First-principles data

Within r2SCAN+U+rVV10 shifted to the HSE06 gap, Cs$_{2}$Ag$_{2}$MnBr$_{6}$ (R-3m) is found to have an onset of direct absorption at 1 per μm of 3.20 eV, a calculated onset above band gap of 0.40 eV, an onset of direct absorption at 10 per μm of 3.88 eV, a direct absorption at 589 nm of 0.00 per μm and an efficiency of an ideal solar cell 0.5 μm thick by direct absorption of 2.7 %.